RbBeF3 (P212121)
functional: r2SCAN
unit cell volume (Z = 4): 323.6 Å³
volume per atom: 16.18 Å³

Zr4CuHg (P4/mmm)
functional: SevenNet-l3i5 (machine-learned potential)
volume of the unit cell: 127.5 Å³
number of formula units Z: 1